{"formula": "LaYAgZn", "sg": "P4mm", "xc": "r2SCAN meta-GGA", "V_zz at the La nucleus [×10²¹ V/m²]": -5.83, "asymmetry parameter η of the La EFG tensor": 0.00, "absolute value of the nuclear quadrupole coupling constant of lanthanum [MHz]": 29.0, "highest zero-field quadrupole resonance frequency of the La nuclei [MHz]": 6.22, "V_zz at the Y nucleus [×10²¹ V/m²]": 2.40, "asymmetry parameter η of the Y EFG tensor": 0.00}
{"formula": "Co3Ga", "sg": "Immm", "xc": "r2SCAN meta-GGA", "3d orbital population per Co atom (occupied states)": 7.8, "occupied Co 3d band centre relative to E_F [eV]": -2.93, "4s orbital population per Ga atom (occupied states)": 1.2, "occupied Ga 4s band centre relative to E_F [eV]": -7.94, "4p orbital population per Ga atom (occupied states)": 2.7, "occupied Ga 4p band centre relative to E_F [eV]": -4.49}